DFT results

NiAs-type CrTe (P63/mmc)
functional: r2SCAN+rVV10
maximum atomic magnetic moment μ_max: 3.84 Bohr magnetons
magnetization: 1.00 T
magnitude of the spin polarization at the Fermi level: 100 %
energy by which FM order is favored over the best competing order: 83 meV per magnetic atom
experiment: ordered moment 2.45 μB (NiAs type, for Cr), saturation magnetisation 0.31 T (hexagonal pyrrhotite structure, 298 K)

Ti2HfKO6 (P21)
functional: r2SCAN+U
remark: the magnetic order is undecided
maximum atomic magnetic moment μ_max: 0.62 Bohr magnetons
magnetization: 0.00 T
energy by which FM order is favored over the best competing order: 0.0 meV per magnetic atom